{"formula": "SrAu3In3", "sg": "#59", "xc": "DFT (r2SCAN)", "maximum ρλ over the transport axes [×10⁻¹⁶ Ω m²]": 25.2}
{"formula": "LaCeCu2Bi2Sb2", "sg": "#99", "xc": "r²SCAN+rVV10", "maximum ρλ over the transport axes [×10⁻¹⁶ Ω m²]": 60.1}
{"formula": "TaNiPdPt", "sg": "#119", "xc": "DFT (r2SCAN)", "maximum ρλ over the transport axes [×10⁻¹⁶ Ω m²]": 16.4}
{"formula": "Li3PrBi2", "sg": "P-3m1", "xc": "DFT (r2SCAN)", "maximum ρλ over the transport axes [×10⁻¹⁶ Ω m²]": 774}
{"formula": "Cu3MnTe2S2", "sg": "#35", "xc": "DFT (r2SCAN)", "maximum ρλ over the transport axes [×10⁻¹⁶ Ω m²]": 61.9, "degree of transport spin polarisation [%]": 86}
{"formula": "MgNi2-type ThMg2", "xc": "DFT (r2SCAN)", "maximum ρλ over the transport axes [×10⁻¹⁶ Ω m²]": 28.3}
{"formula": "SrLa5N6", "sg": "#12", "xc": "DFT (r2SCAN)", "maximum ρλ over the transport axes [×10⁻¹⁶ Ω m²]": 28.1}
{"formula": "WRhIr4", "sg": "#65", "xc": "DFT (r2SCAN)", "maximum ρλ over the transport axes [×10⁻¹⁶ Ω m²]": 13.8}
{"formula": "SrPdAl", "sg": "#57", "xc": "DFT (r2SCAN)", "maximum ρλ over the transport axes [×10⁻¹⁶ Ω m²]": 59.4}
{"formula": "Ca2Pd5Cu2Ag", "sg": "P4/mbm", "xc": "DFT (r2SCAN)", "maximum ρλ over the transport axes [×10⁻¹⁶ Ω m²]": 31.8}
{"formula": "MgMn6Ge6", "sg": "#71", "xc": "DFT (r2SCAN)", "maximum ρλ over the transport axes [×10⁻¹⁶ Ω m²]": 96.9}
{"formula": "Sn4AsSeS2", "sg": "#10", "xc": "r²SCAN+rVV10", "maximum ρλ over the transport axes [×10⁻¹⁶ Ω m²]": 25.2}
{"formula": "Sc3Ni2", "sg": "#164", "xc": "DFT (r2SCAN)", "maximum ρλ over the transport axes [×10⁻¹⁶ Ω m²]": 16.9}
{"formula": "InSn3Te4", "sg": "P4/mmm", "xc": "r²SCAN+rVV10", "maximum ρλ over the transport axes [×10⁻¹⁶ Ω m²]": 95.6}
{"formula": "Sr2Pd3Sb2", "sg": "C2/m", "xc": "DFT (r2SCAN)", "maximum ρλ over the transport axes [×10⁻¹⁶ Ω m²]": 72.9}
{"formula": "BaC8", "sg": "#70", "xc": "DFT (r2SCAN)", "maximum ρλ over the transport axes [×10⁻¹⁶ Ω m²]": 118}
{"formula": "V4Mn2Ga3C3", "sg": "#15", "xc": "DFT (r2SCAN)", "maximum ρλ over the transport axes [×10⁻¹⁶ Ω m²]": 46.5, "degree of transport spin polarisation [%]": -47}
{"formula": "Fe2AsS3", "sg": "#6", "xc": "DFT (r2SCAN)", "maximum ρλ over the transport axes [×10⁻¹⁶ Ω m²]": 334}
{"formula": "Ba4Ir2O9", "sg": "#164", "xc": "DFT (r2SCAN)", "maximum ρλ over the transport axes [×10⁻¹⁶ Ω m²]": 563, "degree of transport spin polarisation [%]": -100}
{"formula": "RuRh9Pt2", "sg": "#123", "xc": "DFT (r2SCAN)", "maximum ρλ over the transport axes [×10⁻¹⁶ Ω m²]": 5.95}
{"formula": "CoZnSn", "sg": "#62", "xc": "DFT (r2SCAN)", "maximum ρλ over the transport axes [×10⁻¹⁶ Ω m²]": 29.5}
{"formula": "TaNbV2Ni2", "sg": "Amm2", "xc": "DFT (r2SCAN)", "maximum ρλ over the transport axes [×10⁻¹⁶ Ω m²]": 24.3}
{"formula": "SrCa2Zn", "sg": "Cmcm", "xc": "DFT (r2SCAN)", "maximum ρλ over the transport axes [×10⁻¹⁶ Ω m²]": 30.1, "degree of transport spin polarisation [%]": -19}
{"formula": "ZrTi2Rh2In3", "sg": "Amm2", "xc": "DFT (r2SCAN)", "maximum ρλ over the transport axes [×10⁻¹⁶ Ω m²]": 50.6}
{"formula": "HfTiSn", "sg": "#189", "xc": "DFT (r2SCAN)", "maximum ρλ over the transport axes [×10⁻¹⁶ Ω m²]": 74.5}
{"formula": "ScNbRh2", "sg": "#123", "xc": "DFT (r2SCAN)", "maximum ρλ over the transport axes [×10⁻¹⁶ Ω m²]": 9.50}
{"formula": "Ti5ZnAl2", "sg": "#139", "xc": "DFT (r2SCAN)", "maximum ρλ over the transport axes [×10⁻¹⁶ Ω m²]": 27.6, "degree of transport spin polarisation [%]": 17}
{"formula": "Zr3Mo", "sg": "#123", "xc": "DFT (r2SCAN)", "maximum ρλ over the transport axes [×10⁻¹⁶ Ω m²]": 12.2}
{"formula": "La2ScSnO", "sg": "#123", "xc": "DFT (r2SCAN)", "maximum ρλ over the transport axes [×10⁻¹⁶ Ω m²]": 41.3}
{"formula": "BaLaIn2Sn2", "sg": "#164", "xc": "DFT (r2SCAN)", "maximum ρλ over the transport axes [×10⁻¹⁶ Ω m²]": 31.0}
{"formula": "TaWMn4", "sg": "#164", "xc": "DFT (r2SCAN)", "maximum ρλ over the transport axes [×10⁻¹⁶ Ω m²]": 32.5}
{"formula": "SrMgSn2", "sg": "#62", "xc": "DFT (r2SCAN)", "maximum ρλ over the transport axes [×10⁻¹⁶ Ω m²]": 194}